Simulation summary

Crystal & Symmetry & System & Functional & Remark & Result \\
\hline
Rh2O3(II)-type alumina & - & manganese replacing aluminum & HSE06 hybrid DFT & - & ε(1+/0) − E$_{v}$ 2.31 eV; E$_{c}$ − ε(1+/0) 5.18 eV; ε(0/1-) − E$_{v}$ 3.66 eV; E$_{c}$ − ε(0/1-) 3.83 eV \\
Sc$_{2}$In$_{4}$O$_{9}$ & P$\bar{3}$c1, #165 & oxygen self-interstitial & HSE06 hybrid DFT & - & ε(2+/1+) − E$_{v}$ 0.48 eV; E$_{c}$ − ε(2+/1+) 3.52 eV; ε(1+/0) − E$_{v}$ 0.65 eV; E$_{c}$ − ε(1+/0) 3.36 eV; ε(0/2-) − E$_{v}$ 2.70 eV; E$_{c}$ − ε(0/2-) 1.31 eV \\
CuAuGa$_{2}$O$_{4}$ & P$\bar{6}$m2, #187 & magnesium replacing gallium & r²SCAN with HSE06 band edges & - & ε(0/1-) − E$_{v}$ 0.06 eV; E$_{c}$ − ε(0/1-) 1.43 eV \\
Na3As-type rubidium antimonide & - & tin replacing antimony & r²SCAN+rVV10 with HSE06 band edges & - & ε(1+/0) − E$_{v}$ 0.26 eV; E$_{c}$ − ε(1+/0) 0.39 eV \\
CsAsSe$_{2}$ & Pbca, #61 & bromine replacing selenium, 8c lattice site at (0.14, 0.03, 0.42) in reduced coordinates & HSE06 hybrid DFT & - & ε(1+/0) − E$_{v}$ 0.91 eV; E$_{c}$ − ε(1+/0) 1.09 eV; ε(0/1-) − E$_{v}$ 1.31 eV; E$_{c}$ − ε(0/1-) 0.69 eV \\
BaZnAsF & P4/nmm, #129 & antisite fluorine on the arsenic sublattice & DD-RSH-CAM & further charges may be stable & ε(2+/0) − E$_{v}$ 0.74 eV; E$_{c}$ − ε(2+/0) 0.71 eV \\
yttrium molybdate (Y$_{2}$Mo$_{3}$O$_{12}$) & P$\bar{4}$2$_{1}$m, #113 & magnesium replacing yttrium & HSE06 hybrid DFT & - & ε(1+/1-) − E$_{v}$ 1.14 eV; E$_{c}$ − ε(1+/1-) 3.89 eV \\